Within r2SCAN meta-GGA, tetragonal HfGeS (space group P4/nmm) is found to have a relative change in cell parameter a (%) for a relative volume change of 1% of 0.33 and a relative change in cell parameter c (%) for a relative volume change of 1% of 0.33. Within r2SCAN meta-GGA, ScCoC2 (space group P4/nmm) is found to have a relative change in cell parameter a (%) for a relative volume change of 1% of 0.35 and a relative change in cell parameter c (%) for a relative volume change of 1% of 0.29. Within r2SCAN meta-GGA, WMoO6 (space group R3m) is found to have a relative change in cell parameter a (%) for a relative volume change of 1% of 0.32 and a relative change in cell parameter c (%) for a relative volume change of 1% of 0.37. orthorhombic Li4Sm3Ge4 (space group Immm) was studied in r2SCAN meta-GGA, where its relative change in cell parameter a (%) for a relative volume change of 1% equals 0.26, its percentage b-axis strain at 1% volumetric strain equals 0.44 and its relative change in cell parameter c (%) for a relative volume change of 1% equals 0.31. Zr3SiO8 (space group I-42m) was studied in r2SCAN meta-GGA, where its relative change in cell parameter a (%) for a relative volume change of 1% equals 0.28 and its relative change in cell parameter c (%) for a relative volume change of 1% equals 0.44. 2H-molybdenum diselenide was studied in r2SCAN+rVV10, where its relative change in cell parameter a (%) for a relative volume change of 1% equals 0.09 and its relative change in cell parameter c (%) for a relative volume change of 1% equals 0.82. Within r2SCAN meta-GGA, monoclinic aluminum niobate (space group C2/m) is found to have a relative change in cell parameter a (%) for a relative volume change of 1% of 0.35, a percentage b-axis strain at 1% volumetric strain of 0.31 and a relative change in cell parameter c (%) for a relative volume change of 1% of 0.32. Within r2SCAN meta-GGA, monoclinic Ti4Ge3Si (space group P21/m) is found to have a relative change in cell parameter a (%) for a relative volume change of 1% of 0.31, a percentage b-axis strain at 1% volumetric strain of 0.29 and a relative change in cell parameter c (%) for a relative volume change of 1% of 0.40. triclinic MnNbF6 (space group P-1) was studied in r2SCAN+U, where its relative change in cell parameter a (%) for a relative volume change of 1% equals 0.63, its percentage b-axis strain at 1% volumetric strain equals 0.54 and its relative change in cell parameter c (%) for a relative volume change of 1% equals 0.06. Within r2SCAN meta-GGA, rhombohedral lanthanum molybdenum sulfide (space group R-3) is found to have a relative change in cell parameter a (%) for a relative volume change of 1% of 0.43 and a relative change in cell parameter c (%) for a relative volume change of 1% of 0.14. Within r2SCAN meta-GGA, tetragonal ZrFe4Al8 (space group I4/mmm) is found to have a relative change in cell parameter a (%) for a relative volume change of 1% of 0.34 and a relative change in cell parameter c (%) for a relative volume change of 1% of 0.33. rhombohedral Sr3Ni2O6 (space group R-3c) was studied in r2SCAN+U, where its relative change in cell parameter a (%) for a relative volume change of 1% equals 0.35 and its relative change in cell parameter c (%) for a relative volume change of 1% equals 0.30. Within r2SCAN meta-GGA, orthorhombic ZnSiAsP (space group I212121) is found to have a relative change in cell parameter a (%) for a relative volume change of 1% of 0.34, a percentage b-axis strain at 1% volumetric strain of 0.34 and a relative change in cell parameter c (%) for a relative volume change of 1% of 0.32. Within r2SCAN meta-GGA, η-manganese(II) nitride is found to have a relative change in cell parameter a (%) for a relative volume change of 1% of 0.35 and a relative change in cell parameter c (%) for a relative volume change of 1% of 0.29. Within r2SCAN meta-GGA, D022 VPt3 (space group I4/mmm) is found to have a relative change in cell parameter a (%) for a relative volume change of 1% of 0.32 and a relative change in cell parameter c (%) for a relative volume change of 1% of 0.36. tetragonal Ag2MgGeS4 (space group I-4) was studied in r2SCAN meta-GGA, where its relative change in cell parameter a (%) for a relative volume change of 1% equals 0.32 and its relative change in cell parameter c (%) for a relative volume change of 1% equals 0.35. Within r2SCAN meta-GGA, apatite-type Sr5(AsO4)3F is found to have a relative change in cell parameter a (%) for a relative volume change of 1% of 0.38 and a relative change in cell parameter c (%) for a relative volume change of 1% of 0.23. Within r2SCAN meta-GGA, orthorhombic SrSn4 (space group Cmcm) is found to have a relative change in cell parameter a (%) for a relative volume change of 1% of 0.20, a percentage b-axis strain at 1% volumetric strain of 0.37 and a relative change in cell parameter c (%) for a relative volume change of 1% of 0.42. monoclinic FeSn2(BO3)2 (space group C2/m) was studied in r2SCAN+U+rVV10, where its relative change in cell parameter a (%) for a relative volume change of 1% equals 0.11, its percentage b-axis strain at 1% volumetric strain equals 0.20 and its relative change in cell parameter c (%) for a relative volume change of 1% equals 0.67. Within r2SCAN meta-GGA, tetragonal BaFe2P2 (space group I4/mmm) (remark: In frozen waves, with the same functional and other k-points, the mode nearest to the one at 169 cm⁻¹ lies at 196, so that frequency is doubtful) is found to have a relative change in cell parameter a (%) for a relative volume change of 1% of 0.31 and a relative change in cell parameter c (%) for a relative volume change of 1% of 0.39. γ-indium(III) selenide (space group P61) was studied in r2SCAN+rVV10, where its relative change in cell parameter a (%) for a relative volume change of 1% equals 0.28 and its relative change in cell parameter c (%) for a relative volume change of 1% equals 0.43. MnFe7 (space group I4/mmm) was studied in r2SCAN meta-GGA, where its relative change in cell parameter a (%) for a relative volume change of 1% equals 0.36 and its relative change in cell parameter c (%) for a relative volume change of 1% equals 0.29. Within r2SCAN meta-GGA, orthorhombic Nb5B6 (space group Cmmm) is found to have a relative change in cell parameter a (%) for a relative volume change of 1% of 0.32, a percentage b-axis strain at 1% volumetric strain of 0.33 and a relative change in cell parameter c (%) for a relative volume change of 1% of 0.36. Within r2SCAN+rVV10, monoclinic Ag2CdSnSe3S (space group Cm) is found to have a relative change in cell parameter a (%) for a relative volume change of 1% of 0.37, a percentage b-axis strain at 1% volumetric strain of 0.34 and a relative change in cell parameter c (%) for a relative volume change of 1% of 0.34.